DFT results

Task: estimate the r²SCAN, Reuss's bound at 300 K result for BiSrK in Pnma, No. 62.
Answer: r2SCAN Reuss-averaged bulk modulus at 300 K 17.4 GPa

Q: What does r²SCAN+SOC give for Ca5As3F in I4/mcm?
A: The a-axis electrical conductivity per relaxation time σ/τ of the undoped material at 600 K is 2.9e-05 ×10¹⁸ per Ω m s, the a-axis electrical conductivity per relaxation time σ/τ of the undoped material at 900 K is 0.0037 ×10¹⁸ per Ω m s, the intrinsic c-axis conductivity normalised by the relaxation time τ at 600 K is 1.2e-05 ×10¹⁸ per Ω m s and the intrinsic c-axis conductivity normalised by the relaxation time τ at 900 K is 0.0014 ×10¹⁸ per Ω m s.

Task: estimate the r²SCAN+rVV10 result for EuGe3I8 in P3m1, No. 156.
Answer: europium 5d occupation number per atom 1.4, europium 4f occupation number per atom 7.0, centre of gravity of the occupied Eu 4f states with respect to the top of the valence band -0.18 eV, germanium 4s occupation number per atom 2.0, centre of gravity of the occupied Ge 4s states with respect to the top of the valence band -8.29 eV and germanium 4p occupation number per atom 1.9

Q: What does r²SCAN+rVV10 give for ordered Mg0.5Cd0.5Se in Pmc21, No. 26?
A: The calculated energy gap of the non-polar reference is 1.42 eV.

Task: estimate the DFT-r2SCAN result for the (100) surface of Sr2GaNbO6 in I4/m (ending in 2 O over Sr2GaNbO2, from the bulk band edges).
Answer: surface ionization potential 6.82 eV

Q: What does DFT-r2SCAN give for Ba2Ag3P in Pmm2?
A: The intrinsic resistivity at 300 K is 39.8 micro-ohm cm.

Task: estimate the DFT-r2SCAN result for ZnRu2Ta in Fm-3m, No. 225.
Answer: volume-normalised absorption cross-section of a small spherical particle in water over 400–700 nm 7.0 μm²/μm³ and volume-normalised absorption cross-section of a small spherical particle in water over 700–1350 nm 6.4 μm²/μm³

Q: What does DFT-r2SCAN give for Ag6Ca8Sr in R-3, No. 148?
A: The electric field gradient (EFG) Vzz at strontium nuclei is 4.60 ×10²¹ V/m², the quadrupole asymmetry parameter for strontium is 0.00, the magnitude of e²qQ/h at the Sr site is 33.9 MHz, the highest-frequency Sr NQR line is 5.65 MHz, the electric field gradient (EFG) Vzz at silver nuclei is 2.89 ×10²¹ V/m² and the quadrupole asymmetry parameter for silver is 0.38.

Task: estimate the PBEsol+DMFT result for AgNi2Co in R-3m, No. 166.
Answer: largest lasting magnetic moment of any d shell in the paramagnetic regime 1.279 μ_B, instantaneous d-shell moment (maximum over sites) 1.757 μ_B and mass enhancement m*/m 3.007

Q: What does MACE-MPA-0 (machine-learned potential) give for Y2LuAlO in P4/mmm?
A: The lowest ω_opt(Γ) (< 0 if imaginary) is 90.84 cm^-1.

Q: What does r²SCAN+U give for a chemically disordered alloy of Ta2V0.5Fe0.5O6 in P42/mnm, No. 136?
A: The average magnitude of the local Fe spin moment (atomic spheres) is 3.48 μ_B and the average magnitude of the local V spin moment (atomic spheres) is 2.15 μ_B.

Q: What does DFT-r2SCAN give for Nb4ZnSnC2 in P-6m2?
A: The Drude plasma frequency is 3.92 eV, the root mean square (RMS) electron velocity on the Fermi surface is 4.21 ×10⁵ m/s, the interconnect figure of merit ρλ is 14.6 ×10⁻¹⁶ Ω m², the ħω_p,min is 3.22 eV, the plasma frequency along the direction where it is highest is 4.23 eV and the ρλ product along the best axis is 13.5 ×10⁻¹⁶ Ω m².